Calculated properties

crystal & symmetry & method & absorption of a small sphere in water (400 to 700 nm) [μm²/μm³] & absorption of a small sphere in water (700 to 1350 nm) [μm²/μm³] \\
\hline
rock-salt ErSb & Fm-3m & r²SCAN+rVV10 & 12 & 4.5 \\
MgTiTa & P4/nmm & DFT-r2SCAN & 15 & 3.6 \\